Q: What does optPBE-vdW give for F6NiRu (space group P312, #149) (remark: another spin order may be lower)?
A: The net moment is 4.0 μB per formula unit.

Task: estimate the r2SCAN+rVV10 result for GaNaSe2 (space group I-42d, #122).
Answer: net moment 0.00 μB per formula unit

Q: What does r²SCAN give for Mo5PtTa6 (space group Immm, #71)?
A: The net moment is 0.00 μB per formula unit.

Q: What does r2SCAN+rVV10 give for NaRbS2 (space group P-62m, #189)?
A: The net moment is 0.00 μB per formula unit.

Task: estimate the rev-vdW-DF2 result for LaSbTe (space group Pnma, #62).
Answer: net moment 0.00 μB per formula unit

Task: estimate the r2SCAN+rVV10 result for BS (space group P-3m1, #164).
Answer: net moment 0.00 μB per formula unit

Task: estimate the PBE+U result for CdCo2O5Si (space group P4/nmm, #129).
Answer: net moment 0.00 μB per formula unit

Q: What does r2SCAN+U give for Ba3Fe2O8Ti (space group Ama2, #40)?
A: The net moment is 0.00 μB per formula unit.

Q: What does BEEF-vdW give for Fe5Co6In (space group Immm) (remark: another spin order may be lower)?
A: The net moment is 23.31 μB per formula unit.

Q: What does r²SCAN give for O5PbSr4 (space group I4, #79)?
A: The net moment is 0.00 μB per formula unit.

Task: estimate the r²SCAN result for BInZr3 (space group Pm-3m, #221).
Answer: net moment 0.00 μB per formula unit

Task: estimate the vdW-DF-cx result for SeTeZn2 (space group P-4m2, #115).
Answer: net moment 0.00 μB per formula unit

Q: What does r²SCAN give for CN2Ti4 (space group Cmmm, #65)?
A: The net moment is 0.00 μB per formula unit.

Task: estimate the r²SCAN result for RhBe (space group Pm-3m).
Answer: net moment 0.00 μB per formula unit

Q: What does GGA-PBEsol give for SiB2O5 (space group P-421m)?
A: The net moment is 0.00 μB per formula unit.

Q: What does HSE give for CoGa4Rh3 (space group P4/mmm, #123)?
A: The net moment is 1.17 μB per formula unit.

Q: What does r²SCAN give for CrFe2Ni5 (space group I4/mmm, #139) (remark: doubtful: it relaxed to a cell whose proportions differ from the given one's by over 8%)?
A: The net moment is 13.26 μB per formula unit.

Task: estimate the r²SCAN result for AuGaTi2 (space group P4/mmm, #123).
Answer: net moment 1.91 μB per formula unit

Q: What does r²SCAN give for LaSiI (space group P-3m1)?
A: The net moment is 0.00 μB per formula unit.

Q: What does r2SCAN+rVV10 give for AuGaO2 (space group R-3m, #166)?
A: The net moment is 0.00 μB per formula unit.

Q: What does BEEF-vdW give for Co2SnZr (space group I4/mmm, #139) (remark: another spin order may be lower)?
A: The net moment is 2.0 μB per formula unit.

Task: estimate the r²SCAN result for Ca2F5OY (space group Imm2, #44).
Answer: net moment 0.00 μB per formula unit

Q: What does r²SCAN give for Zr2Co6B (space group Fm-3m)?
A: The net moment is 2.87 μB per formula unit.

Task: estimate the r²SCAN result for Ni3Zn9Zr (space group C2/m, #12).
Answer: net moment 0.00 μB per formula unit

Task: estimate the LDA+U result for ilmenite-type NiO3Ti (remark: not the ground state).
Answer: net moment 2.0 μB per formula unit

Task: estimate the LAK result for FeMn2Ni (space group P4/mmm, #123) (remark: not the ground state).
Answer: net moment 10.06 μB per formula unit

Task: estimate the r²SCAN result for MnPaPb2S5 (space group Cmc21, #36).
Answer: net moment 1.00 μB per formula unit

Q: What does r²SCAN give for P16Th12Y3 (space group Im-3m, #229)?
A: The net moment is 0.00 μB per formula unit.

Q: What does r2SCAN+rVV10 give for Ti2NbCu (space group P4/nmm)?
A: The net moment is 0.00 μB per formula unit.

Task: estimate the r²SCAN result for Mg16NiO48Ti15 (space group R3, #146).
Answer: net moment 0.00 μB per formula unit

Q: What does r2SCAN+rVV10 give for Fe4MnNi5 (space group P2/m, #10) (remark: another spin order may be lower)?
A: The net moment is 17.89 μB per formula unit.

Q: What does GGA-PBE give for MnS3 (space group Pnnm, #58)?
A: The net moment is 0.00 μB per formula unit.